Simulation summary

MnIr4Al5 (P4/mmm) by OFR2 → density of states within about 0.2 eV of the Fermi energy 0.321 states/eV per atom, spin polarization P close to the Fermi level -64.21 %, largest atomic spin magnetic moment 1.515 Bohr magnetons
CaMgBi, slab cut parallel to the (100) plane, ~9 Å thick, indexed on the ordered crystal's axes by DFT-LDA → density of states within about 0.2 eV of the Fermi energy 0.375 states/eV per atom
Ta2WMn (Pmma), (100) surface, 8.9 Å film by r2SCAN meta-GGA → density of states within about 0.2 eV of the Fermi energy 0.760 states/eV per atom
Fe3PtNi2 (Cmmm) by optB88-vdW → density of states within about 0.2 eV of the Fermi energy 0.601 states/eV per atom, spin polarization P close to the Fermi level -41.51 %, largest atomic spin magnetic moment 2.680 Bohr magnetons
Ni₃Cu₃Ga₂ (Pmmm, #47) by r2SCAN meta-GGA (remark: doubtful) → density of states within about 0.2 eV of the Fermi energy 0.336 states/eV per atom
YZrInAl (P4mm, #99) by MS-B86bl → density of states within about 0.2 eV of the Fermi energy 0.765 states/eV per atom, mean Fermi velocity ⟨vF⟩ 3.249 10⁵ m/s
nickel digermanide (C2/m, #12) by DFT-LDA → density of states within about 0.2 eV of the Fermi energy 0.331 states/eV per atom
Hf2TlC (P63/mmc), -3% uniaxial strain along [0001] by v2-sregTM → density of states within about 0.2 eV of the Fermi energy 0.254 states/eV per atom